crystal	symmetry	method	perceptual lightness L*	redness (a*)	CIELAB b* (+ yellow, − blue)	chroma in the CIE L*a*b* colour space
BaY2Rh9	R-3m	r2SCAN	86	0.00	6	6
Au6CaSr5	Immm, orthorhombic	r2SCAN	71	12	26	29
ZrTi2Nb	P4/mmm	r2SCAN	76	2	1	2
AlGaMgGe	R3m, rhombohedral	r2SCAN	74	3	-4	6
Pd4Hf3Sc	Pm, monoclinic	r2SCAN	76	-1	7	8
Mg2RhGa	P63/mmc	r2SCAN	79	-4	0.00	4
SnPdTi	P63/mmc, hexagonal	r2SCAN	76	-2	6	6
PtCo2Fe	I4/mmm, tetragonal	r2SCAN	84	1	3	3
IrY4Ge3	Pmm2, orthorhombic	r2SCAN	73	4	4	6
Rh4MgYSb2	R-3m, rhombohedral	r2SCAN	76	0.00	5	5
Al2Pt7Sr3	R-3m, rhombohedral	r2SCAN	81	-3	2	4
Ag2ZnGa3	C2/m	r2SCAN	93	-1	1	1